compound  space group  method  result
Ni  Im-3m  SevenNet-l3i5 (machine-learned potential)  conventional cell volume (2 atoms) 21.73 Å³; volume per atom 10.86 Å³
Ca3MgTe4  Pm-3m  PBEsol  conventional cell volume (Z = 1) 240.5 Å³